1. LiScCr2O8 in I-4m2: r2SCAN meta-GGA m_h (∥ ab) 3.6 mₑ, hole eff. mass (c direction) 7.8 mₑ
2. Li3Pa3VSe8 in R-3m: r2SCAN meta-GGA electric field gradient (EFG) V_zz at lithium nuclei 0.03 ×10²¹ V/m², electric field gradient (EFG) V_zz at vanadium nuclei -1.43 ×10²¹ V/m², asymmetry parameter η of the V EFG tensor 0.00, V NQCC (absolute value) 1.79 MHz, highest ν_NQR(V) 0.384 MHz
3. CuMn₃Cr₈Se₁₆ (copper manganese chromium selenide) in R3m: r2SCAN meta-GGA total magnetic moment per atom 1.36 μB/atom
4. orthoferrite EuFeO3 in Pnma: r2SCAN+U shifted to the HSE06 gap long-wavelength refractive index 2.39, electronic dielectric constant 5.72, n at 589 nm 2.73, static electronic birefringence 0.046, birefringence at 589 nm 0.119, photon energy hν at the 1 per micron onset of direct absorption 2.47 eV
5. NaZn(OH)₃ in P4₂bc: HSE06 hybrid DFT theoretical bandgap 5.22 eV
6. intermetallic Sc₂Rh in Fddd: r2SCAN meta-GGA total magnetic moment per atom 0.11 μB/atom
7. TiAlSb (titanium aluminum antimonide) in I4/mmm: r2SCAN meta-GGA DOS at E_F with SOC 0.33 per eV per atom
8. KPO₂NH in R3̄, evaluated at temperature T = 300 K: r2SCAN meta-GGA phonon frequency below which 50% of the heat is carried 49 cm⁻¹, phonon frequency below which 90% of the heat is carried 114 cm⁻¹
9. YAuOTe in Cmme: r2SCAN shifted to the HSE06 gap n_a(589 nm) 3.87, refractive index at 589 nm for light polarized along b 3.49, index of refraction along c at a wavelength of 589 nm 3.43
10. CaBiGaB2O7 in Cmm2: HSE06 hybrid DFT theoretical minimum vertical gap between the valence and conduction bands 5.16 eV
11. VSe₅ (vanadium selenide) in Cmcm, evaluated at temperature T = 600 K: r2SCAN+rVV10 (remark: metallic, and in good metals electrons carry most of the heat; the lattice part leaves out scattering by electrons, so may be too high) lattice thermal conductivity along the a axis within a single 100 nm grain 3.6 W/m·K, κ_L along b in a single 100 nm grain 0.36 W/m·K, phonon thermal conductivity in the c direction inside one 100 nm grain 1.7 W/m·K
12. Mg₂TaN₃ (magnesium tantalum nitride) in C2/m, mobile electrons: HSE06+SOC maximum PF/τ at room temperature with a Seebeck coefficient of at least 100 μV/K in magnitude 3.4 ×10¹⁰ W/(m K² s), maximum PF/τ at 600 K with a Seebeck coefficient of at least 100 μV/K in magnitude 26 ×10¹⁰ W/(m K² s)
13. intermetallic Sc₅Ag₄Al in P4/mmm: WC (remark: doubtful: the average over energy may be far from the value at the Fermi level itself, and can even change the other way) density of states within about 0.2 eV of the Fermi energy 0.777 states/eV per atom
14. HgCd₂O₃ (mercury cadmium oxide) in R3̄m: r2SCAN meta-GGA theoretical bandgap 0.43 eV
15. InAl₂Sb₃ (indium aluminum antimonide) in I4̄m2: PET-OMAD-S (machine-learned potential) (remark: without LO-TO splitting) highest-frequency Γ mode without LO–TO splitting 323 cm⁻¹
16. ordered Sb₂Se₁.₅S₁.₅ in P2₁/m: r2SCAN+rVV10 maximum phonon frequency 328 cm⁻¹, highest zone-center longitudinal optical phonon frequency 328 cm⁻¹, phonon band center 142 cm⁻¹, Debye temperature from the mean phonon frequency 273 K, largest gap in the phonon spectrum 9 cm⁻¹, phonon zero-point energy E_ZP 26.5 meV per atom
17. KY₄Bi₂Te₃ (potassium yttrium bismuth telluride) in R3̄m, spin-orbit: if heavy: the Boltzmann equation for a metal (on r2SCAN's electron-phonon coupling, with PBEsol's spin-orbit correction) phonon-limited electrical resistivity at room temperature (r2SCAN, including any spin-orbit correction) 79.34 μΩ cm, ρ_el-ph (T = 300 K, lowest-resistivity direction) 53.54 μΩ cm, electrical resistivity anisotropy ratio (max/min) 40.61, electronic mean free path ℓ at room temperature from r²SCAN, with any spin–orbit coupling correction included 7.3 nm, electron Drude lifetime τ_D at room temperature from r2SCAN, with spin–orbit correction if any 13.2 fs, electrical resistivity of a square nanowire 8 nm wide at room temperature (r2SCAN, with any SOC correction) 82.1 μΩ cm
18. intermetallic CrMn₃Ir₁₂ in P4/mmm: r2SCAN meta-GGA DOS at E_F with SOC 0.81 per eV per atom, cohesive energy E_c including the spin-orbit interaction 5.86 eV atom⁻¹
19. KCuRhBr₆ (potassium copper rhodium bromide) in C2: r2SCAN+rVV10 effective density of states in the valence band at room temperature 2.6e+20 per cm³, splitting between the top valence band and the next same-spin band 0.20 eV, energy separation between the spin-up and spin-down valence-band maxima 0.23 eV
20. intermetallic ZrCu₂Zn in Fm3̄m: DFT (PBEsol) formation enthalpy -0.24 eV atom⁻¹
21. Ca₃GeN₃ in R3̄, mobile electrons: r2SCAN+SOC (remark: The undoped crystal's own electrons and holes change the coefficient by 10 μV/K or more up to 10¹⁹ per cm³ at 900 K, and the second set's often at heavier doping and lower temperature too. Those values hang on the gap, and on giving electrons and holes the same relaxation time. r2SCAN usually makes a gap too narrow. HSE06 gives these bands a gap of 1.26 eV) S at carrier concentration 1e+18 cm⁻³ and T = 900 K -270 μV/K, S at carrier concentration 1e+19 cm⁻³ and T = 900 K -397 μV/K, S at carrier concentration 1e+20 cm⁻³ and T = 900 K -225 μV/K, S at carrier concentration 1e+21 cm⁻³ and T = 900 K -67 μV/K
22. TlAgHgBr4 in P21/m: r2SCAN+rVV10 mean atoms-in-molecules (AIM) charge on Tl 0.71 e, mean atoms-in-molecules (AIM) charge on Ag 0.46 e, mean atoms-in-molecules (AIM) charge on Hg 0.71 e, mean atoms-in-molecules (AIM) charge on Br -0.47 e
23. Y6BiSb2Se3 in C2/m: r2SCAN+rVV10 (remark: metallic, and in good metals electrons carry most of the heat) K/G 1.65, v_l 4.57 km/s, shear wave velocity 2.65 km/s, Debye-averaged speed of sound 2.94 km/s, characteristic Debye temperature Θ 292 K, lower limit of lattice thermal conductivity 0.61 W/m·K
24. Zr5ZnSn3 in P63/mcm, (0001) surface: r2SCAN meta-GGA surface energy 1.64 J/m^2